Calculated properties

* Sr<sub>5</sub>Al<sub>2</sub>Sn<sub>5</sub> (#12): DFT (r2SCAN) energy above the hull (EAH) 92 meV atom⁻¹, cohesive energy E<sub>c</sub> 3.28 eV/atom, density of states at the Fermi energy 0.41 per eV per atom, bare linear specific-heat coefficient γ<sub>b</sub> 11.6 mJ/(mol K²), ρ 4.65 g/cc, formation energy E<sub>f</sub> calculated with spin–orbit coupling (SOC) -0.572 eV/atom
* NaFePO4 (Pnma): r²SCAN+U vib. entropy (50 K) 7.7 J/(mol K), vib. entropy (100 K) 33.6 J/(mol K), vib. entropy (200 K) 87.5 J/(mol K), vib. entropy (298 K) 132.3 J/(mol K), vib. entropy (600 K) 230.3 J/(mol K), vib. entropy (1000 K) 312.9 J/(mol K)
* YCr<sub>4</sub>C<sub>4</sub> (#87): DFT (r2SCAN) energy above the hull (EAH) 0.0 meV atom⁻¹, cohesive energy E<sub>c</sub> 5.57 eV/atom, density of states at the Fermi energy 0.55 per eV per atom, bare linear specific-heat coefficient γ<sub>b</sub> 11.61 mJ/(mol K²), ρ 5.89 g/cc
* B20 CoSi (P213), -1% uniaxial strain along [111]: PBEsol+DMFT Sommerfeld parameter γ 0.958 mJ/(mol K²); vs measured: unstrained CoSi (P213): Sommerfeld coefficient = 1.3 mJ/(mol K²)
* Bi2Se2S (R3m): r²SCAN+rVV10 vib. entropy (50 K) 38.5 J/(mol K), vib. entropy (100 K) 93.0 J/(mol K), vib. entropy (200 K) 168.0 J/(mol K), vib. entropy (298 K) 215.5 J/(mol K), vib. entropy (600 K) 301.0 J/(mol K), vib. entropy (1000 K) 364.5 J/(mol K)
* RuOs<sub>2</sub>Al<sub>2</sub>Ge<sub>3</sub> (#118): r²SCAN, harmonic, at constant volume constant-volume heat capacity at 298 K (r2SCAN, harmonic approximation) 180.0 J/(mol K)
* Cs<sub>5</sub>TlCl<sub>6</sub> (#12): r²SCAN+rVV10 C<sub>v</sub>(50 K) 194 J/(mol K), C<sub>v</sub>(100 K) 263 J/(mol K), C<sub>v</sub>(200 K) 289 J/(mol K), C<sub>v</sub>(298 K) 295 J/(mol K), C<sub>v</sub>(600 K) 298 J/(mol K), C<sub>v</sub>(1000 K) 299 J/(mol K)
* RuAgP (#129): DFT (r2SCAN) energy above the hull (EAH) 64 meV atom⁻¹, cohesive energy E<sub>c</sub> 4.54 eV/atom, density of states at the Fermi energy 0.17 per eV per atom, bare linear specific-heat coefficient γ<sub>b</sub> 1.20 mJ/(mol K²), ρ 8.48 g/cc
* VSn<sub>4</sub> (#121), +1% uniaxial deformation along [100]: PBEsol+DMFT Sommerfeld parameter γ 15.155 mJ/(mol K²)
* Ca3ReN3 (Cmcm): r²SCAN, harmonic, at constant volume constant-volume heat capacity at 298 K (r2SCAN, harmonic approximation) 144.2 J/(mol K)
* La<sub>3</sub>ScGa<sub>2</sub> (#72): DFT (r2SCAN) energy above the hull (EAH) 54 meV atom⁻¹, cohesive energy E<sub>c</sub> 4.05 eV/atom, density of states at the Fermi energy 0.64 per eV per atom, bare linear specific-heat coefficient γ<sub>b</sub> 9.12 mJ/(mol K²), ρ 5.75 g/cc
* ZnAl4S7 (Pmn21): r²SCAN+rVV10 vib. entropy (50 K) 30 J/(mol K), vib. entropy (100 K) 94 J/(mol K), vib. entropy (200 K) 211 J/(mol K), vib. entropy (298 K) 305 J/(mol K), vib. entropy (600 K) 496 J/(mol K), vib. entropy (1000 K) 644 J/(mol K)
* Sc<sub>2</sub>NbRu<sub>5</sub>Si<sub>2</sub> (#127): DFT (r2SCAN) energy above the hull (EAH) 0.0 meV atom⁻¹, cohesive energy E<sub>c</sub> 6.26 eV/atom, density of states at the Fermi energy 0.39 per eV per atom, bare linear specific-heat coefficient γ<sub>b</sub> 9.3 mJ/(mol K²), ρ 8.10 g/cc
* IrRh2In4 (R-3m): PBEsol+DMFT Sommerfeld parameter γ 8.428 mJ/(mol K²)
* verneite (Na<sub>2</sub>Ca<sub>3</sub>Al<sub>2</sub>F<sub>14</sub>): DFT (r2SCAN) vib. entropy (50 K) 29 J/(mol K), vib. entropy (100 K) 118 J/(mol K), vib. entropy (200 K) 309 J/(mol K), vib. entropy (298 K) 468 J/(mol K), vib. entropy (600 K) 796 J/(mol K), vib. entropy (1000 K) 1056 J/(mol K)
* Ca<sub>2</sub>Pt<sub>3</sub>ZnGa<sub>4</sub> (#115): DFT (r2SCAN) energy above the hull (EAH) 25 meV atom⁻¹, cohesive energy E<sub>c</sub> 4.22 eV/atom, density of states at the Fermi energy 0.45 per eV per atom, bare linear specific-heat coefficient γ<sub>b</sub> 10.6 mJ/(mol K²), ρ 8.95 g/cc, formation energy E<sub>f</sub> calculated with spin–orbit coupling (SOC) -0.802 eV/atom
* Sc2NiAs (Amm2): DFT (r2SCAN) energy above the hull (EAH) 36 meV atom⁻¹, cohesive energy E<sub>c</sub> 4.89 eV/atom, density of states at the Fermi energy 0.44 per eV per atom, bare linear specific-heat coefficient γ<sub>b</sub> 4.20 mJ/(mol K²), ρ 5.26 g/cc
* Zr<sub>3</sub>TiTa<sub>4</sub>Si<sub>4</sub> (#107): PBEsol+DMFT Sommerfeld parameter γ 17.68 mJ/(mol K²)
* Ba2MgAg6Zn (C2/m): DFT (r2SCAN) energy above the hull (EAH) 97 meV atom⁻¹, cohesive energy E<sub>c</sub> 2.59 eV/atom, density of states at the Fermi energy 0.50 per eV per atom, bare linear specific-heat coefficient γ<sub>b</sub> 11.8 mJ/(mol K²), ρ 6.44 g/cc
* amorphous (Zr<sub>0.54</sub>Hf<sub>0.27</sub>Ti<sub>0.19</sub>)O<sub>2</sub>: r²SCAN+rVV10 (remark: a learned potential made the glass) vibrational entropy S<sub>vib</sub> at room temperature 2.26 k_B per atom, zero-point energy (ZPE) 69.5 meV atom⁻¹
* La4NiFe3O12 (P-1): r²SCAN+U energy above the hull (EAH) 9 meV atom⁻¹, density of states at the Fermi energy 0.07 per eV per atom, bare linear specific-heat coefficient γ<sub>b</sub> 3.2 mJ/(mol K²), ρ 6.71 g/cc
* Ga<sub>2</sub>SbBi (#115): PET-OMAD-S (machine-learned potential) minimum optical phonon frequency ω<sub>min</sub> at the Γ point (imaginary modes negative) 39.50 1/cm, average linear CTE at room temperature 5.628 ppm/K, linear thermal expansion coefficient perpendicular to the c axis at room temperature 5.295 ppm/K, c-axis coefficient of thermal expansion (CTE) at room temperature 6.295 ppm/K, Grüneisen parameter at room temperature 0.547, C<sub>p</sub>(300 K) 96.44 J/(mol K)
* Si<sub>3</sub>C (#115): DFT (r2SCAN) energy above the hull (EAH) 412 meV atom⁻¹, cohesive energy E<sub>c</sub> 5.14 eV/atom, density of states at the Fermi energy 0.07 per eV per atom, bare linear specific-heat coefficient γ<sub>b</sub> 0.68 mJ/(mol K²), ρ 2.72 g/cc
* VAu4 (Fmmm): PBEsol+DMFT Sommerfeld parameter γ 18.885 mJ/(mol K²)